Simulation summary

r2SCAN meta-GGA run on SrZnF₄ [Cmc2₁] finished: largest Pockels coefficient = 2.72 pm/V, largest n3r = 9.26 pm/V, largest n3r over the permittivity along the field = 0.61 pm/V
r2SCAN and r2SCAN+rVV10 run on Ag2SiSe3 [Cmc21] finished: largest Pockels coefficient = 4.23 pm/V, largest n3r = 89.6 pm/V, largest n3r over the permittivity along the field = 8.77 pm/V
r2SCAN and r2SCAN+rVV10 run on Rb₃SmP₂S₈ [P2₁] finished: largest Pockels coefficient = 0.67 pm/V, largest n3r = 4.89 pm/V, largest n3r over the permittivity along the field = 0.60 pm/V
r2SCAN meta-GGA run on BaSrZn₂O₂Se₂ [P3m1] finished: largest Pockels coefficient = 3.30 pm/V, largest n3r = 28.2 pm/V, largest n3r over the permittivity along the field = 3.13 pm/V
r2SCAN and r2SCAN+rVV10 run on ordered Sn₀.₅Si₀.₅Se₂ [P4̄2c] finished: largest Pockels coefficient = 3.89 pm/V, largest n3r = 71.0 pm/V, largest n3r over the permittivity along the field = 7.38 pm/V
r2SCAN and r2SCAN+rVV10 run on Li3VO4·8H2O [P1] finished: largest Pockels coefficient = 2.87 pm/V, largest n3r = 10.5 pm/V, largest n3r over the permittivity along the field = 2.02 pm/V
r2SCAN and r2SCAN+rVV10 run on ScAlSe3 [Ama2] finished: largest Pockels coefficient = 2.62 pm/V, largest n3r = 44.1 pm/V, largest n3r over the permittivity along the field = 3.67 pm/V
r2SCAN and r2SCAN+rVV10 run on S (elemental sulfur) [P3₂21] finished: largest Pockels coefficient = 0.29 pm/V, largest n3r = 2.58 pm/V, largest n3r over the permittivity along the field = 0.64 pm/V